Simulation summary

compound  symmetry  functional  result
GeMgO₃  No. 167  PBE  conventional cell volume (hexagonal axes) 348.1 Å³; number of formula units Z 6
Ac3FeGa2O9  P-3m1  r2SCAN+U  volume of the unit cell 186.0 Å³; number of atoms in the cell 15; volume per atom 12.40 Å³